Computed values

Q: What does r²SCAN+rVV10 give for BrHOZn (Pna21)?
A: The total magnetic moment is 0.00 μB/formula unit.

Task: estimate the PBEsol+SOC result for CuFeGa2 (P4/mmm) (remark: another spin order may be lower).
Answer: total magnetic moment per formula unit 1.55 μB